Computed values

Crystal & Symmetry & Case & Functional & Remark & Formation energy with Fermi level in mid gap [eV] \\
\hline
BiI$_5$Sr$_4$ & C2/m & point defect Sr$_{\mathrm{i}}$, in the growth that favours it most & r2SCAN+rVV10 with HSE06 band edges & further charges may be stable & -0.17 \\
InVO4 & Cmcm & Ni on In's site, in the growth that favours it most & r2SCAN with HSE06 band edges & - & 0.86 \\